Q: What does r2SCAN give for Li2CdHfF8 (space group I-4)?
A: The mean Bader charge (Li) is 0.92 e, the mean Bader charge (Cd) is 1.55 e, the mean Bader charge (Hf) is 2.94 e and the mean Bader charge (F) is -0.79 e.

Q: What does r2SCAN give for Nb2AuN (space group Cmcm)?
A: The mean Bader charge (Nb) is 1.36 e, the mean Bader charge (Au) is -0.97 e and the mean Bader charge (N) is -1.75 e.

Q: What does r2SCAN give for Ti5B2Sb (space group I4/mcm)?
A: The mean Bader charge (Ti) is 1.15 e, the mean Bader charge (B) is -1.86 e and the mean Bader charge (Sb) is -2.04 e.

Q: What does r2SCAN+U give for sanguite (KCuCl3)?
A: The mean Bader charge (K) is 0.87 e, the mean Bader charge (Cu) is 1.02 e and the mean Bader charge (Cl) is -0.63 e.

Task: estimate the r2SCAN result for La7Pt4Au (space group Cm).
Answer: mean Bader charge (La) 1.38 e, mean Bader charge (Pt) -1.98 e and mean Bader charge (Au) -1.71 e

Task: estimate the r2SCAN+U result for MnTiO3 (space group C2/m).
Answer: mean Bader charge (Mn) 1.55 e, mean Bader charge (Ti) 2.32 e and mean Bader charge (O) -1.29 e

Task: estimate the r2SCAN result for Ca3Ag6Sn5 (space group Immm).
Answer: mean Bader charge (Ca) 1.41 e, mean Bader charge (Ag) -0.43 e and mean Bader charge (Sn) -0.33 e

Q: What does r2SCAN give for Ba2Sn3Ge (space group Pmm2)?
A: The mean Bader charge (Ba) is 1.26 e, the mean Bader charge (Sn) is -0.58 e and the mean Bader charge (Ge) is -0.79 e.